r²SCAN+rVV10 run on Ce2K2S6V [C2/m] finished: distance to the convex hull = 95 meV atom⁻¹, E_coh = 4.86 eV/atom, crystal density = 3.42 g/cc
r²SCAN+rVV10 run on O11Pb9Ti [P4] finished: distance to the convex hull = 64 meV atom⁻¹, E_coh = 4.58 eV/atom, crystal density = 9.11 g/cc, spin-orbit-corrected formation energy per atom = -1.420 eV/atom